First-principles data

DFT-PBEsol run on NiPdTi2Si4 (Pm) finished: cell volume (Z = 1) = 113.0 Å³, volume per atom = 14.12 Å³
DFT-r2SCAN run on RuWTa2 (P4/mmm) finished: volume of the conventional unit cell = 65.05 Å³, number of formula units Z = 1
rev-vdW-DF2 run on GeAs2S (R3m) finished: unit cell volume (hexagonal axes) = 263.4 Å³, number of formula units Z = 3
DFT-PBEsol run on TiHfC2 (P4/mmm) finished: unit cell volume = 44.64 Å³, number of formula units Z = 1
PBE+D3(BJ)+SOC run on selenium (P3_121) finished: cell volume V = 74.97 Å³, number of atoms in the cell = 3
DFT-PBEsol run on beryllium peroxide (Pa-3) finished: unit-cell volume = 77.81 Å³, number of atoms in the cell = 12
DFT-r2SCAN run on Y2NaRbO4 (P6_3mc) finished: cell volume = 249.0 Å³, number of formula units Z = 2
DFT-PBE run on TaPbSeS (P31m) finished: cell volume (Z = 3) = 283.1 Å³